r2SCAN run on CuIrLa2 (Amm2) finished: energy above hull = 39 meV/atom, cohesive energy = 5.22 eV/atom, states at Fermi level = 0.83 per eV per atom, unenhanced Sommerfeld coefficient = 7.80 mJ/(mol K²), density = 9.09 g/cm³, formation energy with spin-orbit coupling = -0.489 eV/atom
r2SCAN run on Y3Ir2Zn (P4/mmm) finished: energy above hull = 54 meV/atom, cohesive energy = 5.41 eV/atom, states at Fermi level = 0.52 per eV per atom, unenhanced Sommerfeld coefficient = 7.32 mJ/(mol K²), density = 9.53 g/cm³, formation energy with spin-orbit coupling = -0.716 eV/atom
r2SCAN run on TiCr2Se4 (Cm) finished: energy above hull = 17 meV/atom, cohesive energy = 4.10 eV/atom, states at Fermi level = 0.25 per eV per atom, unenhanced Sommerfeld coefficient = 4.06 mJ/(mol K²), density = 5.46 g/cm³
r2SCAN run on AlPdSrGe2 (I-4m2) finished: energy above hull = 89 meV/atom, cohesive energy = 4.07 eV/atom, states at Fermi level = 0.23 per eV per atom, unenhanced Sommerfeld coefficient = 2.70 mJ/(mol K²), density = 6.12 g/cm³
r2SCAN run on Ru4RhAl5 (P4/mmm) finished: energy above hull = 7 meV/atom, cohesive energy = 5.68 eV/atom, states at Fermi level = 0.64 per eV per atom, unenhanced Sommerfeld coefficient = 15.2 mJ/(mol K²), density = 8.05 g/cm³
r2SCAN run on Mo3V2Nb3 (Immm) finished: energy above hull = 29 meV/atom, cohesive energy = 5.78 eV/atom, states at Fermi level = 0.78 per eV per atom, unenhanced Sommerfeld coefficient = 14.64 mJ/(mol K²), density = 8.74 g/cm³
r2SCAN run on Ga2AgMgCa (I-4m2) finished: energy above hull = 100 meV/atom, cohesive energy = 2.81 eV/atom, states at Fermi level = 0.50 per eV per atom, unenhanced Sommerfeld coefficient = 5.90 mJ/(mol K²), density = 4.93 g/cm³
r2SCAN run on Au2Pd3Ta (Cmmm) finished: energy above hull = 36 meV/atom, cohesive energy = 4.81 eV/atom, states at Fermi level = 0.34 per eV per atom, unenhanced Sommerfeld coefficient = 4.74 mJ/(mol K²), density = 15.5 g/cm³, formation energy with spin-orbit coupling = -0.314 eV/atom
r2SCAN run on CsIr2As2 (I4/mmm) finished: energy above hull = 0.0 meV/atom, cohesive energy = 4.70 eV/atom, states at Fermi level = 0.25 per eV per atom, unenhanced Sommerfeld coefficient = 2.90 mJ/(mol K²), density = 9.20 g/cm³, formation energy with spin-orbit coupling = -0.542 eV/atom
r2SCAN+rVV10 run on GaBa5I4 (I4/m) finished: energy above hull = 2 meV/atom, cohesive energy = 3.41 eV/atom, states at Fermi level = 0.34 per eV per atom, unenhanced Sommerfeld coefficient = 8.0 mJ/(mol K²), density = 4.91 g/cm³, formation energy with spin-orbit coupling = -1.402 eV/atom
r2SCAN run on CoY3Ca (C2/m) finished: energy above hull = 63 meV/atom, cohesive energy = 3.82 eV/atom, states at Fermi level = 0.65 per eV per atom, unenhanced Sommerfeld coefficient = 7.70 mJ/(mol K²), density = 3.99 g/cm³
r2SCAN run on Rh6ScSrB4 (Pmmm) finished: energy above hull = 15 meV/atom, cohesive energy = 5.93 eV/atom, states at Fermi level = 0.28 per eV per atom, unenhanced Sommerfeld coefficient = 7.9 mJ/(mol K²), density = 8.44 g/cm³
r2SCAN run on Ba3Au2Ge4 (C2/m) finished: energy above hull = 19 meV/atom, cohesive energy = 3.89 eV/atom, states at Fermi level = 0.55 per eV per atom, unenhanced Sommerfeld coefficient = 11.61 mJ/(mol K²), density = 7.16 g/cm³, formation energy with spin-orbit coupling = -0.732 eV/atom
r2SCAN run on NiSrAs (P-6m2) finished: energy above hull = 11 meV/atom, cohesive energy = 3.98 eV/atom, states at Fermi level = 0.62 per eV per atom, unenhanced Sommerfeld coefficient = 4.35 mJ/(mol K²), density = 5.69 g/cm³
r2SCAN run on ZnPt2Ti (Pmmn) finished: energy above hull = 0.0 meV/atom, cohesive energy = 5.28 eV/atom, states at Fermi level = 0.35 per eV per atom, unenhanced Sommerfeld coefficient = 3.28 mJ/(mol K²), density = 14.2 g/cm³, formation energy with spin-orbit coupling = -0.882 eV/atom
r2SCAN run on GaCu5Zr6 (Immm) finished: energy above hull = 75 meV/atom, cohesive energy = 4.89 eV/atom, states at Fermi level = 0.73 per eV per atom, unenhanced Sommerfeld coefficient = 20.6 mJ/(mol K²), density = 7.34 g/cm³
r2SCAN run on Ga3Ni2Y2 (C2/m) finished: energy above hull = 63 meV/atom, cohesive energy = 4.35 eV/atom, states at Fermi level = 0.71 per eV per atom, unenhanced Sommerfeld coefficient = 11.76 mJ/(mol K²), density = 6.84 g/cm³
r2SCAN run on FePS (Pmn21) finished: energy above hull = 20 meV/atom, cohesive energy = 4.15 eV/atom, states at Fermi level = 0.12 per eV per atom, unenhanced Sommerfeld coefficient = 0.87 mJ/(mol K²), density = 4.90 g/cm³ [lab value: FePS (arsenopyrite type, P21/c): density 4.84 g/cm³ (298 K, X-ray density)]
r2SCAN run on ZrLaGe3 (P63/mmc) finished: energy above hull = 2 meV/atom, cohesive energy = 5.06 eV/atom, states at Fermi level = 0.25 per eV per atom, unenhanced Sommerfeld coefficient = 2.95 mJ/(mol K²), density = 6.67 g/cm³
r2SCAN run on Ti2CrTe4 (C2/m) finished: energy above hull = 0.0 meV/atom, cohesive energy = 3.88 eV/atom, states at Fermi level = 0.26 per eV per atom, unenhanced Sommerfeld coefficient = 4.20 mJ/(mol K²), density = 6.16 g/cm³, formation energy with spin-orbit coupling = -0.737 eV/atom
r2SCAN run on Ca3NiZn (C2/m) finished: energy above hull = 61 meV/atom, cohesive energy = 2.57 eV/atom, states at Fermi level = 0.65 per eV per atom, unenhanced Sommerfeld coefficient = 7.60 mJ/(mol K²), density = 3.06 g/cm³
r2SCAN run on SnRh2Te (P21/c) finished: energy above hull = 27 meV/atom, cohesive energy = 4.54 eV/atom, states at Fermi level = 0.42 per eV per atom, unenhanced Sommerfeld coefficient = 3.96 mJ/(mol K²), density = 9.95 g/cm³, formation energy with spin-orbit coupling = -0.428 eV/atom
r2SCAN run on GaNbTiN (P-6m2) finished: energy above hull = 110 meV/atom, cohesive energy = 5.76 eV/atom, states at Fermi level = 0.57 per eV per atom, unenhanced Sommerfeld coefficient = 5.40 mJ/(mol K²), density = 6.93 g/cm³
r2SCAN run on BiRh3Te (Pmc21) finished: energy above hull = 97 meV/atom, cohesive energy = 4.33 eV/atom, states at Fermi level = 0.62 per eV per atom, unenhanced Sommerfeld coefficient = 7.30 mJ/(mol K²), density = 10.64 g/cm³, formation energy with spin-orbit coupling = -0.112 eV/atom
r2SCAN run on Zr3Ni4As4 (Pm) finished: energy above hull = 40 meV/atom, cohesive energy = 5.14 eV/atom, states at Fermi level = 0.20 per eV per atom, unenhanced Sommerfeld coefficient = 5.2 mJ/(mol K²), density = 7.56 g/cm³
r2SCAN run on In2ZnHf3 (P4/mmm) finished: energy above hull = 30 meV/atom, cohesive energy = 4.46 eV/atom, states at Fermi level = 0.54 per eV per atom, unenhanced Sommerfeld coefficient = 7.62 mJ/(mol K²), density = 11.42 g/cm³, formation energy with spin-orbit coupling = -0.234 eV/atom
r2SCAN run on AuPd (Pm-3m) finished: energy above hull = 26 meV/atom, cohesive energy = 3.85 eV/atom, states at Fermi level = 0.62 per eV per atom, unenhanced Sommerfeld coefficient = 2.90 mJ/(mol K²), density = 15.48 g/cm³, formation energy with spin-orbit coupling = -0.090 eV/atom
r2SCAN+U run on IrFeY2O7 (Imma) finished: energy above hull = 0.0 meV/atom, states at Fermi level = 0.09 per eV per atom, unenhanced Sommerfeld coefficient = 2.2 mJ/(mol K²), density = 6.84 g/cm³, formation energy with spin-orbit coupling = -2.530 eV/atom
r2SCAN run on Cu11Y3 (Immm) finished: energy above hull = 28 meV/atom, cohesive energy = 4.12 eV/atom, states at Fermi level = 0.49 per eV per atom, unenhanced Sommerfeld coefficient = 16.2 mJ/(mol K²), density = 7.41 g/cm³
r2SCAN run on Y2PdPt3Ga4 (P-4m2) finished: energy above hull = 12 meV/atom, cohesive energy = 5.09 eV/atom, states at Fermi level = 0.51 per eV per atom, unenhanced Sommerfeld coefficient = 12.0 mJ/(mol K²), density = 10.42 g/cm³, formation energy with spin-orbit coupling = -1.004 eV/atom
r2SCAN+rVV10 run on Ir2Ac4Se (R-3m) finished: energy above hull = 0.0 meV/atom, cohesive energy = 5.86 eV/atom, states at Fermi level = 0.18 per eV per atom, unenhanced Sommerfeld coefficient = 3.01 mJ/(mol K²), density = 9.74 g/cm³, formation energy with spin-orbit coupling = -1.075 eV/atom
r2SCAN run on SnAgSr (Pnma) finished: energy above hull = 33 meV/atom, cohesive energy = 3.19 eV/atom, states at Fermi level = 0.54 per eV per atom, unenhanced Sommerfeld coefficient = 3.81 mJ/(mol K²), density = 6.40 g/cm³, formation energy with spin-orbit coupling = -0.547 eV/atom